Simulation summary

Ba2Ge (Pnma), Co_Ba, site 4c at 0.02 0.25 0.17, in the growth that favours it most
functional: r2SCAN with HSE06 band edges
remark: further charges may be stable
formation energy in the -1 charge state with the Fermi level at the valence band maximum: 2.28 eV
formation energy in the -2 charge state with the Fermi level at the valence band maximum: 3.03 eV

Na2C6O4Br2·4H2O (P-1)
functional: r2SCAN with spin–orbit coupling
intrinsic S at T = 900 K (DOS scattering model): 877 μV K⁻¹

Ca3Cd2As2Se2 (R-3m)
functional: DD-RSH-CAM with spin-orbit coupling
theoretical bandgap: 2.09 eV

Sb0.533Al3.467C3 (R-3m), random alloy
functional: r²SCAN
remark: The cell didn't keep the structure that is given, since its atoms moved up to 1.2 Å from their sites, so its values are those of a distorted form
atomic volume: 12.7 A^3/atom

alpha-quartz silica (P3221), Mg_Si–Sn_Si complex
functional: HSE
remark: the host may rearrange around Mg_Si–Sn_Si(+2); the host may rearrange around Mg_Si(+1); a lower state of Mg_Si(+1) may be missing
pairing energy (Mg_Si• + Sn_Si× + h⁺ → (Mg_Si-Sn_Si)••, isolated defects minus complex): 0.71 eV

fergusonite lanthanum niobate (C2/c)
functional: r2SCAN+D3(BJ)-ATM+SOC
remark: doubtful
reciprocal of the direction-averaged inverse hole effective mass: 1.847 m₀

C11H9N5S (P-1)
functional: HSE
theoretical minimum direct band gap: 2.54 eV
theoretical band gap with SOC: 2.54 eV

Zr0.25Y0.75IrSi (Pnma), random alloy
functional: r²SCAN
mixing enthalpy: 17.6 meV/atom
regular-solution coefficient of the mixing energy: 0.282 eV per shared site
ρ: 9.84 g/cm³
excess volume relative to Vegard's law: -0.1 %

KCuVCl5 (C2/c)
functional: r2SCAN+U
atomic volume: 24.3 A^3/atom

ordered Ta0.5Nb0.5O2 (P21)
functional: r²SCAN
ΔH_f: -2.83 eV atom⁻¹

Na3Sc2(PO4)3 (Cc)
functional: r²SCAN
hole band mass in a direction inclined at 8° to [100]: 3.5 m₀
hole effective mass along [010]: 4.0 m₀
effective mass of holes at 8° to the ab-plane normal: 11 m₀

BaYGa (P4/nmm)
functional: r²SCAN
average net Bader charge per Ba atom: 1.05 e
average net Bader charge per Y atom: 1.42 e
average net Bader charge per Ga atom: -2.47 e

PbMoF6 (I4/m)
functional: HSE
theoretical bandgap: 2.26 eV

NbIrPb (F-43m)
functional: AK13
theoretical E_g^dir: 1.185 eV

(010) Ti2BN surface (Cmcm)
functional: BEEF-vdW, on RPBE's structures
E_ads(H) from BEEF-vdW: -0.57 eV

FrFeCr2O8 (P-3)
functional: r2SCAN+U
m_e* (DOS): 5.7 m₀
conduction-band effective DOS at 300 K: 3.4e+20 cm^-3
splitting between the lowest CB and the next like-spin CB: 0.11 eV
effective mass (holes): 7.2 m₀
valence-band density-of-states effective mass: 7.6 m₀
effective valence band density of states (300 K): 5.3e+20 cm^-3

Sr2Ru2CP2 (C2/m)
functional: r²SCAN
DOS at the Fermi level: 0.53 per eV per atom

RbK3Na2Li2Te4 (Fmm2)
functional: r²SCAN
remark: doubtful
reciprocal of the direction-averaged inverse hole effective mass: 0.789 m₀

Hg2SnSiAs4 (I-4)
functional: r²SCAN
modulus of elasticity in shear: 29 GPa
E: 75 GPa

SiO2-Nb2O5-ZrO2-TiO2 glass (17.6 mol% Nb2O5, 8.2 mol% ZrO2 and 5.9 mol% TiO2, balance SiO2)
functional: r2SCAN+rVV10
remark: a learned potential made the glass; this method failed its lab check; its conductivities tend to be low
diffuson thermal conductivity (Allen-Feldman) at 300 K: 0.757 W/(m K)
coefficient of thermal diffusivity at 300 K: 0.402 mm²/s

3C-gallium phosphide, S_P–Te_P complex
functional: HSE
remark: shallow levels aren't counted
maximum stable defect charge q: 2 e

lead germanate (P-6)
functional: r²SCAN
shortest Ge–O distance: 1.73 Å
shortest Pb–O distance: 2.19 Å

ordered Sn0.5Ge0.5O2 (I41md), temperature: 300, mass of: Ge, mass: 118.7
functional: Boltzmann equation in the hybrid HSE06, with Ge's mass set to 118.7
direction-averaged lattice thermal conductivity κ_lat at 300 K from the HSE06 phonon BTE with one element's atomic mass altered: 18.56 W/(m K)
κ_L along the highest-κ_L direction with one element's mass modified (BTE, HSE06, 300 K): 27.14 W/(m K)
lattice thermal conductivity along the least conductive direction at 300 K (BTE, HSE06, atomic mass of one element changed): 14.28 W/(m K)
HSE06 BTE anisotropy factor of κ_lat (max/min over directions) at T = 300 K with the mass of one atomic species changed: 1.90
HSE06-BTE mean phonon thermal conductivity κ_ph at 300 K with no isotope disorder and the mass of one element substituted: 19.28 W/(m K)
average phonon linewidth-to-frequency ratio at 300 K from the HSE06 Boltzmann transport equation with the mass of one element altered: 1.22 %

orthorhombic lanthanum pentaphosphate
functional: r²SCAN
EFG V_zz (La): 10.3 ×10²¹ V/m²
EFG asymmetry parameter η at the La site: 0.82
magnitude of the La quadrupole coupling constant: 51.2 MHz
highest La NQR frequency: 10.2 MHz